tetragonal Sr$_{2}$MgPt$_{4}$Sn$_{3}$ in No. 115 / r2SCAN / λ$_{dip}$ (reflectance) 610 nm / R at the reflectance dip 53 %
ScPdAg2 in F-43m / r2SCAN / λ$_{dip}$ (reflectance) 600 nm / R at the reflectance dip 18 %
cubic NiRhPtSn in No. 216 / r2SCAN / λ$_{dip}$ (reflectance) 670 nm / R at the reflectance dip 43 %
tetragonal ScRuSn in No. 129 / r2SCAN / λ$_{dip}$ (reflectance) 570 nm / R at the reflectance dip 40 %
orthorhombic YZrCu$_{4}$ in No. 47 / r2SCAN / λ$_{dip}$ (reflectance) 460 nm / R at the reflectance dip 43 %
hexagonal Ti$_{3}$Ni$_{2}$In$_{3}$ in No. 189 / r2SCAN / λ$_{dip}$ (reflectance) 420 nm / R at the reflectance dip 45 %
tetragonal VSi$_{2}$ in No. 139 / r2SCAN / λ$_{dip}$ (reflectance) 720 nm / R at the reflectance dip 35 %
tetragonal ZrRh$_{4}$Zn$_{2}$Al in No. 123 / r2SCAN / λ$_{dip}$ (reflectance) 660 nm / R at the reflectance dip 48 %
cubic WCo$_{7}$ in No. 225 / r2SCAN / λ$_{dip}$ (reflectance) 390 nm / R at the reflectance dip 63 %
tetragonal HfZrAu$_{4}$ in No. 123 / r2SCAN / λ$_{dip}$ (reflectance) 700 nm / R at the reflectance dip 44 %
hexagonal Sc$_{2}$MnSi$_{3}$ in No. 194 / r2SCAN / λ$_{dip}$ (reflectance) 700 nm / R at the reflectance dip 44 %
orthorhombic CaSc$_{4}$O$_{6}$ in No. 63 / r2SCAN / λ$_{dip}$ (reflectance) 460 nm / R at the reflectance dip 2 %
tetragonal Sc$_{6}$CoRu in No. 139 / r2SCAN / λ$_{dip}$ (reflectance) 410 nm / R at the reflectance dip 43 %
hexagonal MgTi$_{4}$GaC$_{2}$ in No. 187 / r2SCAN / λ$_{dip}$ (reflectance) 430 nm / R at the reflectance dip 39 %
tetragonal Y$_{5}$AgAu$_{4}$ in No. 123 / r2SCAN / λ$_{dip}$ (reflectance) 410 nm / R at the reflectance dip 29 %
trigonal PuAm$_{2}$O$_{6}$ in No. 164 / r2SCAN+U / λ$_{dip}$ (reflectance) 610 nm / R at the reflectance dip 7 %
orthorhombic SrGa$_{2}$Al in No. 62 / r2SCAN / λ$_{dip}$ (reflectance) 740 nm / R at the reflectance dip 49 %
C15 LaAl$_{2}$ / r2SCAN / λ$_{dip}$ (reflectance) 630 nm / R at the reflectance dip 57 %
hexagonal PrPdCd in No. 189 / r2SCAN / λ$_{dip}$ (reflectance) 460 nm / R at the reflectance dip 44 %
TiTeS in P21/m / r2SCAN+rVV10 / λ$_{dip}$ (reflectance) 420 nm / R at the reflectance dip 30 %
hexagonal YScIr in No. 189 / r2SCAN / λ$_{dip}$ (reflectance) 540 nm / R at the reflectance dip 41 %
orthorhombic SrBiAs in No. 63 / r2SCAN+rVV10 / λ$_{dip}$ (reflectance) 400 nm / R at the reflectance dip 31 %
hexagonal BaSi$_{3}$ in No. 194 / r2SCAN / λ$_{dip}$ (reflectance) 460 nm / R at the reflectance dip 46 %
monoclinic Ba$_{3}$In$_{2}$Al$_{2}$ in No. 12 / r2SCAN / λ$_{dip}$ (reflectance) 550 nm / R at the reflectance dip 42 %